First-principles data

Within HSE06, SrCaN₄ [C2] (uniaxial strain ∥ [010]: +1%) is found to have a lowest zone-center optical phonon frequency (negative if imaginary) of 128.8 cm^-1.
Within MACE-MPA-0 (machine-learned potential), Li₅AgCu₄ [Cmmm] is found to have a lowest zone-center optical phonon frequency (negative if imaginary) of 62.41 cm^-1.